Task: estimate the hybrid DFT (HSE06) result for Mo2S3 (No. 11).
Answer: spin moment of Mo 0.17 μB

Task: estimate the r2SCAN + SOC result for ordered Hg0.25Zn0.75Se (No. 31).
Answer: undoped conductivity over relaxation time (a, 600 K) 0.00011 ×10¹⁸ per Ω m s, undoped conductivity over relaxation time (a, 900 K) 0.0064 ×10¹⁸ per Ω m s, undoped conductivity over relaxation time (b, 600 K) 9.7e-05 ×10¹⁸ per Ω m s, undoped conductivity over relaxation time (b, 900 K) 0.0058 ×10¹⁸ per Ω m s, undoped conductivity over relaxation time (c, 600 K) 0.00011 ×10¹⁸ per Ω m s and undoped conductivity over relaxation time (c, 900 K) 0.0067 ×10¹⁸ per Ω m s

Task: estimate the r2SCAN+U result for Cs2KCoF6(110) surface (No. 71) (outermost layer half a layer of Cs, subsurface F, from the bulk band edges).
Answer: surface electron affinity 3.16 eV

Task: estimate the HSEsol result for Zr3Ru2NbN6 (P3m1).
Answer: theoretical band gap 0.00 eV

Task: estimate the r2SCAN shifted to the HSE06 gap result for TbRhO3 (Pnma).
Answer: refractive index at 589 nm (along a) 2.90, refractive index at 589 nm (along b) 2.70 and refractive index at 589 nm (along c) 2.79

Q: What does DFT (PBEsol) give for LuScCu2Si2 (No. 187) ((2+2) SL)?
A: The energy of formation is -0.68 eV/atom.

Q: What does vdW-DF-cx give for Sc3Ti3Ru2Al4 (No. 139)?
A: The density of states within about 0.4 eV of the Fermi level is 0.807 states/eV per atom.

Task: estimate the PET-MAD-S 1.6 (machine-learned potential) result for BaSiF6 (No. 225).
Answer: bulk modulus 53 GPa

Q: What does DFT (r2SCAN) give for CaSiN2 (No. 122)?
A: The highest polar longitudinal frequency is 1020 cm-1.

Q: What does DFT (LDA) give for TiRhAl2 (I4/mmm) (at 4.5 GPa)?
A: The volume is 13.7 Å³/atom.

Task: estimate the DFT (r2SCAN) result for Cu4In (Imma).
Answer: shear modulus 35 GPa and Young's modulus 97 GPa

Task: estimate the r2SCAN+U result for Gd5V2O12 (No. 5).
Answer: electron mass (along b) 2.9 m_e and electron mass (at 26° from c) 40 m_e

Q: What does DFT (r2SCAN) give for a random substitutional alloy of ZnxNi1−xO (x = 0.75) (No. 186)?
A: The mean nearest neighbour distances (Zn–O) is 1.97 Å and the mean nearest neighbour distances (Ni–O) is 1.97 Å.

Task: estimate the r2SCAN+rVV10 result for Cs2HgCd2Se4 (No. 12).
Answer: energy above hull 45 meV/atom, cohesive energy 2.66 eV/atom, density 5.94 g/cm³ and formation energy with spin-orbit coupling -0.906 eV/atom

Task: estimate the r2SCAN+rVV10 result for the orthorhombic Ba2ZnSb2(010)/cubic AlSb(110) interface.
Answer: work of separation 0.53 J/m², shortest distance across 2.84 Å and interface dipole -1.78 eV

Q: What does r2SCAN with HSE06 band edges give for Mg on Cu's site in Cu2BeSiSe4 (I-42m)?
A: The transition level above valence band (+1/0) is 1.65 eV, the transition level below conduction band (+1/0) is 0.05 eV, the transition level above valence band (0/-1) is 1.66 eV and the transition level below conduction band (0/-1) is 0.04 eV.